Simulation summary

crystal, symmetry, system, method, "r2SCAN BTE lattice thermal conductivity at 300 K, averaged over x, y and z [W m⁻¹ K⁻¹]", r2SCAN BTE phonon thermal conductivity κ_ph in the direction of poorest heat conduction at 300 K [W m⁻¹ K⁻¹], r2SCAN Boltzmann-transport lattice thermal conductivity anisotropy (highest/lowest direction) at 300 K, mean phonon Γ/ω at 300 K (r2SCAN BTE) [%], "relative coherence contribution to the lattice thermal conductivity at 300 K (BTE, r2SCAN) [%]"
Mg1 Nb6 O16, "P-1, triclinic", temperature: 300, Boltzmann equation in r²SCAN, 3.06, 2.14, 1.85, 4.50, 28.76